DFT results

Task: estimate the r²SCAN result for ScSbS3 (P21/m).
Answer: cell volume V 241.4 Å³ and number of formula units Z 2

Q: What does r²SCAN give for CsCoNp2S4 (Cmcm)?
A: The volume of the unit cell (Z = 4) is 810.9 Å³ and the volume per atom is 25.34 Å³.

Q: What does HSE give for Mg6S5Se (C2/m)?
A: The cell volume V is 429.9 Å³ and the number of formula units Z is 2.

Q: What does GGA-PBEsol give for Al2B2N3As (R3m)?
A: The cell volume (hexagonal axes) is 245.4 Å³ and the number of formula units Z is 3.

Task: estimate the PET-MAD-S 1.6 (machine-learned potential) result for Cu3AsS4 (Pmn21).
Answer: conventional cell volume 290.2 Å³ and number of atoms in the cell 16

Q: What does r²SCAN give for Sc2O3 (Pbcn)?
A: The volume of the unit cell (Z = 4) is 227.9 Å³.

Task: estimate the PET-OMat-S (machine-learned potential) result for Sr2MnO4 (I4/mmm).
Answer: volume of the conventional unit cell 187.3 Å³ and number of formula units Z 2

Task: estimate the vdW-DF3-opt2 result for sodium hexafluorozirconate(IV) (P-31m).
Answer: volume of the unit cell 126.9 Å³ and number of atoms in the cell 9

Q: What does GGA-PBEsol give for BeAl2Te2Se2 (P1)?
A: The volume of the conventional unit cell is 174.8 Å³, the number of formula units Z is 1 and the volume per atom is 24.97 Å³.

Q: What does GGA-PBEsol give for Zr4Ta4SiGe3 (Amm2) (remark: doubtful: it relaxed to a cell whose proportions differ from the given one's by over 8%)?
A: The cell volume V is 434.1 Å³, the number of formula units Z is 2 and the volume per atom is 18.09 Å³.

Task: estimate the PET-OMAD-S (machine-learned potential) result for ScNbSi2 (Pmc2_1).
Answer: unit cell volume 127.9 Å³ and number of atoms in the cell 8

Task: estimate the LAK result for strontium iron arsenide (I4/mmm).
Answer: unit-cell volume (10 atoms) 211.3 Å³ and volume per atom 21.13 Å³

Q: What does r²SCAN give for Ag2HgPbS2Se2 (Fmm2)?
A: The unit-cell volume is 869.0 Å³ and the number of formula units Z is 4.

Q: What does GFN1-xTB (tight binding) give for SiGe (Cm)?
A: The volume of the conventional unit cell is 369.5 Å³ and the number of atoms in the cell is 16.

Q: What does GGA-PBEsol give for TiAuCu2 (P4/mmm)?
A: The unit cell volume (Z = 1) is 56.58 Å³.

Q: What does PET-OMat-S (machine-learned potential) give for Ba5Mg (C2/m)?
A: The unit-cell volume (Z = 2) is 680.4 Å³ and the volume per atom is 56.70 Å³.

Task: estimate the r2SCAN+rVV10 result for MoSi2As4 (P6_3/mmc).
Answer: volume of the unit cell (14 atoms) 293.7 Å³

Task: estimate the MS-PBEl result for HfNb2Si2C5 (P3m1).
Answer: volume of the conventional unit cell 130.0 Å³, number of atoms in the cell 10 and volume per atom 13.00 Å³

Task: estimate the PET-OMat-S+D3(BJ) (machine-learned potential) result for Y2GaVO7 (Cm).
Answer: unit cell volume (22 atoms) 320.4 Å³

Task: estimate the MACE-MPA-0 (machine-learned potential) result for niobium(II) sulfide (P-6m2).
Answer: unit cell volume (Z = 1) 30.99 Å³

Q: What does GGA-PBE give for SnNbO3 (Pm-3m)?
A: The conventional cell volume is 67.68 Å³, the number of formula units Z is 1 and the volume per atom is 13.54 Å³.

Q: What does rVV10 give for Ge2In2Te5 (P-3m1)?
A: The conventional cell volume is 279.1 Å³, the number of formula units Z is 1 and the volume per atom is 31.01 Å³.

Q: What does r2SCAN+U give for TlInNpBr6 (P4_2nm)?
A: The unit-cell volume (Z = 2) is 746.1 Å³.

Task: estimate the r2SCAN+rVV10 result for B6N5As (R32).
Answer: unit-cell volume (hexagonal axes) 381.4 Å³, number of atoms in the cell 36 and volume per atom 10.59 Å³